Computed values

crystal; symmetry; functional; result
half-Heusler TiIrSb; F-43m; r2SCAN meta-GGA; averaged LO-phonon energy ELO 32 meV
CaPd₂Si; #62; r2SCAN meta-GGA; "ε″ (interband, 0.5 eV) 47; ε″ (interband, 0.75 eV) 34; ε″ (interband, 1 eV) 25; ε″ (interband, 1.25 eV) 18; ε″ (interband, 1.5 eV) 16; ε″ (interband, 2 eV) 16"